Calculated properties

PBEsol, at 300 K with vibrations, on the crystal relaxed again in that run on rocksalt SrTe finished: average volume per atom = 36.6 Å^3/atom
r²SCAN run on La3CuSnS7 in P63 finished: rms vibrational amplitude of lanthanum along a single axis at T = 298 K = 0.093 angstrom, rms vibrational amplitude of copper along a single axis at T = 298 K = 0.120 angstrom, rms vibrational amplitude of tin along a single axis at T = 298 K = 0.094 angstrom, rms vibrational amplitude of sulfur along a single axis at T = 298 K = 0.098 angstrom
r²SCAN run on orthorhombic LiCa2TcN4 in Pmn21 finished: energy above the ground-state hull = 0.0 meV per atom, energy of cohesion = 4.75 eV/atom, mass per unit volume = 3.26 g/cm³
r²SCAN run on tetragonal Hf3ZrRh2 in P4mm, Nb-for-Zr substitution, substituted fraction x = 1/4 finished: mean density of states in a window of roughly ±0.4 eV centred on EF = 0.681 states/eV per atom